Calculated properties

Hf6GaP2 [P-62m] | r²SCAN | distance to the convex hull: 79 meV atom⁻¹ | cohesive energy per atom: 6.14 eV/atom | density of states at the Fermi level: 0.22 per eV per atom | unrenormalised electronic heat capacity coefficient: 4.77 mJ/(mol K²) | ρ: 12.02 g/cm^3 | SOC-corrected formation energy: -0.835 eV/atom
TiCoSi [P-62m] | r²SCAN | distance to the convex hull: 22 meV atom⁻¹ | cohesive energy per atom: 5.43 eV/atom | density of states at the Fermi level: 0.39 per eV per atom | unrenormalised electronic heat capacity coefficient: 2.73 mJ/(mol K²) | ρ: 5.81 g/cm^3